Simulation summary

## PdNiGe (P4/nmm)
r2SCAN-L results
volume of the unit cell (6 atoms): 82.69 Å³

## MgCu4Zn (F-43m)
r2SCAN meta-GGA results
unit-cell volume (24 atoms): 320.6 Å³

## rock-salt BaTe (No. 225)
PET-OMat-S+D3(BJ) (machine-learned potential) results
unit cell volume (Z = 4): 342.3 Å³

## cubic CsPbBr3 (Pm-3m)
r2SCAN+D3(BJ) results
cell volume V: 204.8 Å³
number of atoms in the cell: 5

## SrAg5 (P6/mmm)
DFT-LDA results
conventional cell volume (Z = 1): 121.5 Å³

## Ca6PN2 (No. 12)
r2SCAN meta-GGA results
volume of the conventional unit cell: 439.4 Å³
number of formula units Z: 2

## AuBeCsS2 (No. 69)
HSEsol results
unit-cell volume: 983.2 Å³
number of atoms in the cell: 40

## HgS (No. 136)
DFT (PBEsol) results
unit-cell volume (8 atoms): 213.4 Å³

## Ni5Ta (No. 65)
rev-vdW-DF2 results
volume of the conventional unit cell: 139.9 Å³
number of formula units Z: 2
volume per atom: 11.66 Å³

## Pm6CdIn5 (Immm)
r2SCAN meta-GGA results
unit cell volume: 677.5 Å³
number of formula units Z: 2
volume per atom: 28.23 Å³

## WZrSi2 (No. 187)
PET-OMat-S (machine-learned potential) results
unit cell volume (Z = 1): 70.01 Å³

## BiCs2Br6 (No. 225)
r2SCAN+rVV10 results
cell volume (Z = 4): 1286 Å³

## CoIrGe2 (No. 4)
MACE-MPA-0 (machine-learned potential) results
cell volume V: 111.0 Å³
number of formula units Z: 2

## Ag3HfS4 (No. 215)
HSE06 hybrid DFT results
conventional cell volume: 234.6 Å³
number of formula units Z: 1

## Ti2Ru4Ni2B (I4/mmm)
HSE06 hybrid DFT results
unit cell volume: 222.8 Å³
number of atoms in the cell: 18

## B3AlN2P2 (No. 156)
DFT (PBE) results
unit cell volume: 82.46 Å³
number of formula units Z: 1